compound	space group	theory	lightness (L*)	CIE a*	b* coordinate in CIELAB colour space	CIE 1976 a,b chroma
Y2MgBi	P4/mmm	r²SCAN+rVV10	77	-1	-2	2
Cu5NiMg2	P4/mmm, No. 123	r²SCAN	87	-2	13	13
Sc6SbAs5	C2/m, No. 12	r²SCAN	71	0.00	1	1
MnSe2	Cmce	r²SCAN+rVV10	71	2	-3	4